Compound & Symmetry & Functional & Remark & Result \\
\hline
monoclinic BaMn$_2$FeSi$_2$O$_9$ & C2 & r2SCAN+U & - & maximum phonon wavenumber 1083 cm^-1; highest longitudinal-optic mode frequency at the Brillouin zone centre 1081 cm^-1; centroid of the phonon DOS 411 cm^-1; first-moment Debye temperature 788 K; largest phonon band gap 163 cm^-1; zero-point energy (ZPE) 76.4 meV per atom \\
tetragonal Hf$_3$Ni$_4$Bi$_2$Sb$_2$ & I$\bar{4}$2m & r2SCAN & - & maximum phonon wavenumber 243 cm^-1; highest longitudinal-optic mode frequency at the Brillouin zone centre 243 cm^-1; centroid of the phonon DOS 154 cm^-1; first-moment Debye temperature 296 K; largest phonon band gap 25 cm^-1; zero-point energy (ZPE) 28.7 meV per atom \\
orthorhombic Ag$_2$BiO$_3$ & Pnn2 & r2SCAN & - & maximum phonon wavenumber 520 cm^-1; highest longitudinal-optic mode frequency at the Brillouin zone centre 516 cm^-1; centroid of the phonon DOS 225 cm^-1; first-moment Debye temperature 432 K; largest phonon band gap 49 cm^-1; zero-point energy (ZPE) 41.8 meV per atom \\
V2MoO8 & C2/m & r2SCAN & has imaginary modes; may be too low, without LO-TO splitting & maximum phonon wavenumber 1096 cm^-1 \\
cubic GaSi$_{23}$ & Pm$\bar{3}$n & r2SCAN & - & maximum phonon wavenumber 473 cm^-1; centroid of the phonon DOS 307 cm^-1; first-moment Debye temperature 589 K; largest phonon band gap 0 cm^-1; zero-point energy (ZPE) 57.1 meV per atom; c$_V$(298 K) 0.682 J/g·K \\
orthorhombic CuGeON & Pmc2$_1$ & r2SCAN & - & maximum phonon wavenumber 952 cm^-1; highest longitudinal-optic mode frequency at the Brillouin zone centre 951 cm^-1; centroid of the phonon DOS 391 cm^-1; first-moment Debye temperature 749 K; largest phonon band gap 109 cm^-1; zero-point energy (ZPE) 72.6 meV per atom \\
trigonal MoNiP$_8$ & P$\bar{3}$1c & r2SCAN & may be too low, without LO-TO splitting & maximum phonon wavenumber 453 cm^-1 \\
monoclinic AgP$_2$ & P2$_1$/c & r2SCAN & - & maximum phonon wavenumber 474 cm^-1; centroid of the phonon DOS 229 cm^-1; first-moment Debye temperature 440 K; largest phonon band gap 93 cm^-1; zero-point energy (ZPE) 42.7 meV per atom; c$_V$(298 K) 0.387 J/g·K \\